Calculated properties

compound; space group; method; remark; result
Pt2Ti13N12; R-3m; DFT-r2SCAN; -; "mass density 7.13 g/cm³; ΔE vs. competing phases 30 meV atom⁻¹; cohesive energy per atom 6.61 eV per atom; D(EF) 0.46 per eV per atom"
CeCr(BO3)2; R-3; r²SCAN+U; -; "mass density 4.71 g/cm³; ΔE vs. competing phases 7 meV atom⁻¹"
Mg4HgTe5; P63mc; r²SCAN+rVV10; -; "mass density 4.61 g/cm³; cohesive energy per atom 2.90 eV per atom"
glassy germanium-silicon-sulfur (22 at.% Ge, 23 at.% Si and 55 at.% S); -; r²SCAN+rVV10; a learned potential made the glass; "ρ 2.562 g/cm³; Young's modulus (Y) 21.097 GPa; average number of nearest neighbors per atom 2.843; mean bond distance 2.249 Å; formation energy -0.407 eV per atom"
Cs2SrBe2F8; R-3m; DFT-HSE06; -; "mass density 4.057 g/cm³; mean NN distance 1.814 Å; a-axis length 5.645 Å; cell parameter along the c axis 23.29 Å; avg. NN distance at the Cs site (10 neighbors) 3.138 Å"
ZrMnFe; P-4m2; DFT-r2SCAN; -; "mass density 7.25 g/cm³; ΔE vs. competing phases 32 meV atom⁻¹; cohesive energy per atom 4.68 eV per atom; D(EF) 0.59 per eV per atom"
Na2PdC2; P-3m1; DFT-r2SCAN; -; "mass density 3.27 g/cm³; ΔE vs. competing phases 23 meV atom⁻¹; cohesive energy per atom 4.33 eV per atom"
glassy Si35.8Sr2.3O37.7N24.1; -; r²SCAN+rVV10; a learned potential made the glass; "ρ 2.765 g/cm³; Young's modulus (Y) 124.624 GPa; mean number of nearest neighbours around a cation 4.180; mean bond distance 1.783 Å; formation energy -2.151 eV per atom"
GaAl3; Pm-3m; DFT-r2SCAN; -; "mass density 3.89 g/cm³; ΔE vs. competing phases 58 meV atom⁻¹; cohesive energy per atom 3.35 eV per atom; D(EF) 0.42 per eV per atom"
Ni7PtSi8; P-1; DFT-r2SCAN; -; "mass density 6.99 g/cm³; ΔE vs. competing phases 6 meV atom⁻¹; cohesive energy per atom 5.22 eV per atom; D(EF) 0.27 per eV per atom"
Co2Si-type distrontium germanide; -; r²SCAN+rVV10; -; "mass density 4.14 g/cm³; ΔE vs. competing phases -63 meV atom⁻¹; cohesive energy per atom 3.31 eV per atom"
HfTiNbTc; F-43m; DFT-PBEsol; -; "mass density 10.39 g/cm³; ΔE vs. competing phases 178 meV atom⁻¹; D(EF) 1.63 per eV per atom"
MgTi6N8; Fm-3m; DFT-r2SCAN; -; "mass density 4.80 g/cm³; ΔE vs. competing phases 111 meV atom⁻¹; cohesive energy per atom 6.17 eV per atom; D(EF) 0.16 per eV per atom"
Re2GaC; P63/mmc; DFT-r2SCAN; -; "mass density 15.18 g/cm³; mean NN distance 2.280 Å; a-axis length 2.860 Å; cell parameter along the c axis 14.02 Å; avg. NN distance at the Re site (3 neighbors) 2.137 Å"
Ba2Mg4AgSn3; P-4m2; DFT-r2SCAN; -; mass density 4.84 g/cm³
Lu2CdO4; Fd-3m; DFT-r2SCAN; -; "mass density 8.54 g/cm³; ΔE vs. competing phases 52 meV atom⁻¹; cohesive energy per atom 6.08 eV per atom"